Crystal  Symmetry  Functional  Result
orthorhombic YBiCr₂O₈  No. 22  r2SCAN+U  capacity on filling it with Li 50 mAh/g; mean voltage of filling it with Li 2.67 V
monoclinic MgFeF₆  No. 15  r2SCAN+U  capacity on filling it with Li 68 mAh/g; mean voltage of filling it with Li 6.56 V
monoclinic PbNiCo₃O₈  No. 12  derived from the filling of voids (a learned potential's choice of filling)  capacity on filling it with Li 46 mAh/g